Calculated properties

We ran DFT (LDA) on chalcopyrite AgGaSe2 (I-42d, No. 122) and found that its unit cell volume is 381.8 Å³, its number of atoms in the cell is 16 and its volume per atom is 23.86 Å³.

We ran MACE-MPA-0 (machine-learned potential) on Fe2 Ni3 Pt1 (P1, No. 1) and found that its cell volume is 73.14 Å³, its number of formula units Z is 1 and its volume per atom is 12.19 Å³.

We ran DFT-r2SCAN on W3VC4 (Pmm2) and found that its cell volume is 81.12 Å³, its number of formula units Z is 1 and its volume per atom is 10.14 Å³.

We ran PET-OMAD-S+D3(BJ) (machine-learned potential) on Mo2 S7 Se1 W2 (Pm, No. 6) and found that its cell volume V is 200.5 Å³ and its number of formula units Z is 1.

When Co1 P1 Zr1 (Pnma, No. 62) is calculated with r2SCAN+rVV10, the unit cell volume is 164.3 Å³ and the number of formula units Z is 4.

When N2 O7 Pt1 (P42, No. 77) is calculated with r2SCAN+rVV10, the volume of the conventional unit cell is 525.2 Å³, the number of formula units Z is 4 and the volume per atom is 13.13 Å³.

When Co1 Cu5 Pt1 (R3m, No. 160) is calculated with DFT-r2SCAN, the conventional cell volume (hexagonal axes) is 255.9 Å³, the number of formula units Z is 3 and the volume per atom is 12.18 Å³.

We ran PET-OMAD-S (machine-learned potential) on Ag2InGaTe4 (Ama2) and found that its conventional cell volume is 1020 Å³ and its number of atoms in the cell is 32.

When CsRbNa2TiTe4 (P2) is calculated with DFT (LDA), the volume of the unit cell is 336.5 Å³ and the number of formula units Z is 1.

When Ba2SeTe (R-3m) is calculated with r2SCAN+rVV10, the cell volume (hexagonal axes) is 473.7 Å³ and the number of atoms in the cell is 12.

We ran DFT-r2SCAN on Ni1 Pt3 Zn4 (I4/mmm, No. 139) and found that its unit-cell volume is 217.9 Å³ and its number of atoms in the cell is 16.

When layered perovskite K2MgF4 is calculated with DFT-r2SCAN, the unit-cell volume is 205.8 Å³ and the number of formula units Z is 2.

When Ag1 Cr2 I1 Te3 (Ima2, No. 46) is calculated with DFT-r2SCAN, the conventional cell volume (28 atoms) is 790.2 Å³.

When Mo2 S1 Se2 Te1 (P3m1, No. 156) is calculated with PBE+D3(BJ), the volume of the unit cell is 120.4 Å³, the number of atoms in the cell is 6 and the volume per atom is 20.07 Å³.

When Bi1 Cl6 Na1 Rb2 (P4/mmm, No. 123) is calculated with PET-OMAD-S+D3(BJ) (machine-learned potential), the conventional cell volume (Z = 1) is 307.8 Å³ and the volume per atom is 30.78 Å³.

When C4 Hf1 Nb2 W1 (Pmmm, No. 47) is calculated with DFT-HSE06, the volume of the unit cell (8 atoms) is 88.81 Å³.